Calculated properties

| compound | space group | system | method | electronic permittivity, as AMSET was given it |
|---|---|---|---|---|
| BeZnSn2As4 | I-4 | temperature: 300, bands: hse06, carriers: electrons, doping: 19 | perturbation theory (r2SCAN) | 12.4 |